Computed values

revPBE+D3 run on cubic perovskite BaTiO₃ finished: formation energy per atom = -3.09 eV per atom; vs experiment: BaTiO3 (P4mm): formation enthalpy = -1659.8 kJ/mol (298 K)